Calculations on tetragonal Nd₂MnReGa₂ (P4̄m2, tetragonal) with PET-OMat-S (machine-learned potential) yield a cell volume V of 131.3 Å³, a number of formula units Z of 1 and a volume per atom of 21.89 Å³.